Simulation summary

Q: What does PET-MAD-S 1.6 (machine-learned potential) give for RuC2 (Pmmn, No. 59)?
A: The unit cell volume is 56.78 Å³ and the number of formula units Z is 2.

Q: What does vdW-DF2 give for LiAg3H4F8 (R-3m, No. 166)?
A: The unit cell volume (hexagonal axes) is 649.9 Å³, the number of atoms in the cell is 48 and the volume per atom is 13.54 Å³.

Q: What does PBEsol give for Hf2NiAl3 (R-3m, No. 166)?
A: The unit cell volume (hexagonal axes) is 286.1 Å³, the number of atoms in the cell is 18 and the volume per atom is 15.89 Å³.

Task: estimate the rev-vdW-DF2 result for In2TeS (P3m1, No. 156).
Answer: unit cell volume (4 atoms) 149.2 Å³

Task: estimate the r2SCAN result for Mg4Zr3TiO12 (P-1, No. 2).
Answer: unit cell volume 220.8 Å³, number of formula units Z 1 and volume per atom 11.04 Å³

Q: What does r2SCAN give for Sr(PF6)F (P-1, No. 2)?
A: The unit cell volume (Z = 2) is 234.7 Å³.

Q: What does vdW-DF-C09 give for In2GaP2As (P3m1)?
A: The unit cell volume is 151.2 Å³ and the number of formula units Z is 1.

Q: What does LDA give for Zn2SnPbSb4 (I-4, No. 82)?
A: The unit cell volume is 502.8 Å³ and the number of atoms in the cell is 16.

Task: estimate the PET-MAD-S 1.6 (machine-learned potential) result for MgSnF6 (magnesium hexafluorostannate) (Fm-3m, No. 225).
Answer: unit cell volume 489.6 Å³ and number of atoms in the cell 32

Task: estimate the r2SCAN result for BaSbO2Cl (Cmcm, No. 63).
Answer: unit cell volume (Z = 4) 421.2 Å³

Task: estimate the PBE result for zinc-blende GaSb (F-43m).
Answer: unit cell volume 239.9 Å³, number of formula units Z 4 and volume per atom 29.99 Å³

Task: estimate the PET-MAD-S 1.6 (machine-learned potential) result for LaAuSb2 (P4/nmm).
Answer: unit cell volume 211.6 Å³ and number of atoms in the cell 8

Task: estimate the r2SCAN result for YCoGa2 (Cmmm, No. 65).
Answer: unit cell volume 286.6 Å³, number of atoms in the cell 16 and volume per atom 17.91 Å³

Q: What does r²SCAN+U give for Na2MnRuO4 (C2/m)?
A: The unit cell volume is 177.1 Å³ and the number of formula units Z is 2.

Q: What does PBEsol give for CuAg3In (Cm)?
A: The unit cell volume (10 atoms) is 165.0 Å³ and the volume per atom is 16.50 Å³.

Q: What does SCAN give for NbW2 (I4/mmm, No. 139)?
A: The unit cell volume (Z = 2) is 97.54 Å³.

Q: What does PBEsol give for LiSnO3 (P4mm, No. 99)?
A: The unit cell volume is 66.53 Å³, the number of formula units Z is 1 and the volume per atom is 13.31 Å³.

Q: What does r2SCAN give for RaPbW2O8 (I-4, No. 82)?
A: The unit cell volume is 395.8 Å³ and the number of atoms in the cell is 24.

Task: estimate the PBEsol result for CoIr3Ge2 (P-6m2, No. 187).
Answer: unit cell volume 81.32 Å³ and number of atoms in the cell 6

Q: What does SOGGA give for CoNbO3 (R-3, No. 148)?
A: The unit cell volume (hexagonal axes) is 313.5 Å³, the number of formula units Z is 6 and the volume per atom is 10.45 Å³.

Q: What does PBEsol give for LaAu4Al3 (P4/mmm)?
A: The unit cell volume (Z = 1) is 156.8 Å³.

Q: What does LDA give for Zr4AuGe (I422)?
A: The unit cell volume (Z = 2) is 234.7 Å³.

Q: What does PBEsol give for Nb5Pt (C2/m, No. 12)?
A: The unit cell volume (12 atoms) is 205.0 Å³.

Q: What does PET-OMat-S (machine-learned potential) give for Zn3In2 (R-3m, No. 166)?
A: The unit cell volume (hexagonal axes, 15 atoms) is 321.5 Å³.

Q: What does vdW-DF3-opt2 give for ScPS (P4/nmm, No. 129)?
A: The unit cell volume is 98.29 Å³ and the number of atoms in the cell is 6.

Task: estimate the PBE result for InAlP2 (P-4m2, No. 115).
Answer: unit cell volume 93.68 Å³ and number of formula units Z 1

Q: What does r2SCAN give for YNi4CuSi3 (Cmcm)?
A: The unit cell volume (36 atoms) is 489.6 Å³.

Task: estimate the r²SCAN+rVV10 result for InAlSnO5 (P63mc).
Answer: unit cell volume (16 atoms) 176.5 Å³

Task: estimate the r2SCAN result for MnFe5 (P6/mmm, No. 191).
Answer: unit cell volume (6 atoms) 82.38 Å³ and volume per atom 13.73 Å³

Task: estimate the r2SCAN result for Si (silicon).
Answer: unit cell volume 161.0 Å³ and number of atoms in the cell 8

Task: estimate the HSE06 result for Al6WO12 (R-3, No. 148).
Answer: unit cell volume (hexagonal axes, Z = 6) 1008 Å³ and volume per atom 8.840 Å³

Q: What does PBEsol give for Cs2KRbAg2P2 (Pm, No. 6)?
A: The unit cell volume (8 atoms) is 248.6 Å³.